| formula | symmetry | theory | unit cell volume [Å³] | number of atoms in the cell |
|---|---|---|---|---|
| N4Nb2TaTi | P4mm | PET-OMat-S (machine-learned potential) | 85.41 | 8 |